Calculated properties

According to PET-OMAD-S+D3(BJ) (machine-learned potential), WZ GaAs has a unit-cell volume of 87.92 Å³, a number of atoms in the cell of 4 and a volume per atom of 21.98 Å³.
According to B3LYP, AlB2-type ErSi$_{2}$ has a conventional cell volume (3 atoms) of 57.81 Å³ and a volume per atom of 19.27 Å³.
According to rev-vdW-DF2, GaBP$_{2}$ [P$\bar{6}$m2] has a unit cell volume (Z = 1) of 82.56 Å³.
According to r2SCAN, Cr$_{6}$GaGe [Pm$\bar{3}$] has a cell volume V of 104.8 Å³ and a number of formula units Z of 1.
At the r2SCAN level, SbGaO3 [Cm] shows a volume of the unit cell of 130.9 Å³, a number of formula units Z of 2 and a volume per atom of 13.09 Å³.
At the r2SCAN level, ZrTi$_{2}$NbN$_{4}$ [P2/m] shows a volume of the unit cell of 83.44 Å³ and a number of atoms in the cell of 8.
At the r2SCAN level, Mn2SiO4 [Pnma] shows a cell volume V of 322.3 Å³, a number of atoms in the cell of 28 and a volume per atom of 11.51 Å³.
According to PBE, CdGeAs$_{2}$ [Pmn2$_{1}$] has a cell volume V of 213.4 Å³, a number of atoms in the cell of 8 and a volume per atom of 26.68 Å³.
According to r2SCAN, LiBO$_{2}$ [C2] has a volume of the conventional unit cell (24 atoms) of 191.3 Å³ and a volume per atom of 7.970 Å³.
According to HSE06, CuPS [Pnma] has a cell volume V of 211.1 Å³ and a number of formula units Z of 4.
According to PBE, CsRbNa$_{4}$B$_{2}$O$_{6}$ [Pmm2] has a cell volume V (14 atoms) of 205.6 Å³.
At the r2SCAN level, cubic K$_{3}$Bi [Fm$\bar{3}$m] shows a unit cell volume (16 atoms) of 637.8 Å³.
According to PET-OMat-S (machine-learned potential), Zn$_{2}$SbFe$_{3}$O$_{8}$ [R$\bar{3}$m] has a unit cell volume (hexagonal axes) of 492.4 Å³ and a number of formula units Z of 3.
At the r2SCAN level, HfNb4Ir5 [P4/mmm] shows a volume of the conventional unit cell of 161.1 Å³ and a number of formula units Z of 1.
According to r2SCAN+rVV10, Ba$_{6}$Sn$_{7}$S$_{20}$ [C2/c] has a unit cell volume of 3614 Å³ and a number of atoms in the cell of 132.
According to PBEsol, Mg$_{2}$PdAl [P6$_{3}$/mmc] has a unit cell volume (Z = 2) of 142.6 Å³.
At the r2SCAN level, Ca$_{6}$Al$_{7}$ [R$\bar{3}$m] shows a unit cell volume (hexagonal axes) of 953.2 Å³, a number of formula units Z of 3 and a volume per atom of 24.44 Å³.
According to B3LYP, Pb$_{7}$BiZr$_{8}$O$_{24}$ [P1] has a unit cell volume of 603.6 Å³ and a number of formula units Z of 1.
According to r2SCAN, MgRuGa [I4mm] has a volume of the unit cell (6 atoms) of 91.85 Å³.
At the HSE06+D3 level, Cs$_{2}$HgSe$_{2}$ [Pbam] shows a unit cell volume (Z = 2) of 387.2 Å³.
At the r2SCAN level, MgInSi [I4/mmm] shows a cell volume of 250.3 Å³ and a number of atoms in the cell of 12.
At the HSE06+D3 level, rubidium-intercalated graphite (RbC$_{8}$) shows a cell volume V (Z = 8) of 928.1 Å³.
At the PBEsol level, monoclinic NaNiO$_{2}$ shows a unit cell volume of 78.26 Å³ and a number of atoms in the cell of 8.
According to r2SCAN+U, CuCoGaF6 [P-31c] has a volume of the unit cell of 215.6 Å³ and a number of atoms in the cell of 18.
At the r2SCAN+rVV10 level, C20H15BrO3S [P21] shows a unit-cell volume (Z = 2) of 824.8 Å³ and a volume per atom of 10.31 Å³.
At the r2SCAN level, Zr$_{5}$Cl$_{4}$ [P$\bar{3}$m1] shows a volume of the conventional unit cell of 210.7 Å³ and a number of formula units Z of 1.
At the MS0 level, BaTeWO6 [P3] shows a unit cell volume (Z = 1) of 149.2 Å³ and a volume per atom of 16.58 Å³.
According to PBE0, Pt2Cl5F3 [Cm] has a unit cell volume (Z = 2) of 397.0 Å³.
At the r2SCAN level, ZrAuAl [P-6m2] shows a volume of the unit cell (6 atoms) of 110.9 Å³ and a volume per atom of 18.48 Å³.
At the Stillinger-Weber (force field) level, HgCd$_{2}$S$_{2}$Se [P3m1] shows a conventional cell volume (6 atoms) of 155.3 Å³.
At the HISS level, In$_{2}$SnTe$_{5}$ [P1] shows a unit cell volume of 321.5 Å³ and a number of formula units Z of 1.
According to MACE-MPA-0 (machine-learned potential), GaAl$_{4}$As$_{5}$ [Imm2] has a volume of the conventional unit cell of 468.9 Å³ and a number of formula units Z of 2.